Simulation summary

formula  space group  functional  result
WCrIr$_{6}$  P-6m2  r²SCAN  5d orbital population per W atom (occupied states) 4.9; normalized first moment of the occupied W 5d projected density of states about E$_{F}$ -4.00 eV; 3d orbital population per Cr atom (occupied states) 5.0; normalized first moment of the occupied Cr 3d projected density of states about E$_{F}$ -2.49 eV; 5d orbital population per Ir atom (occupied states) 7.8; normalized first moment of the occupied Ir 5d projected density of states about E$_{F}$ -3.99 eV
ZrAg$_{2}$Zn  F-43m  r²SCAN  4d orbital population per Zr atom (occupied states) 3.6; normalized first moment of the occupied Zr 4d projected density of states about E$_{F}$ -1.88 eV; 4d orbital population per Ag atom (occupied states) 9.8; normalized first moment of the occupied Ag 4d projected density of states about E$_{F}$ -5.07 eV; 3d orbital population per Zn atom (occupied states) 9.9; normalized first moment of the occupied Zn 3d projected density of states about E$_{F}$ -7.39 eV